Computed values

SrTcH9 (P63/mmc) was studied in DFT-r2SCAN, where its volume equals 9 Å³ per atom.
Rb$_2$Li$_2$ZrS$_4$ (P1, #1) was studied in DFT-PBEsol, where its volume equals 26 Å³ per atom.
Within DFT-r2SCAN, TiCoAs (P$\bar{6}$2m, #189) is found to have a volume of 13 Å³ per atom.
Within DFT-PBEsol, Cd$_2$AsI (I$\bar{4}$2d, #122) is found to have a volume of 33 Å³ per atom.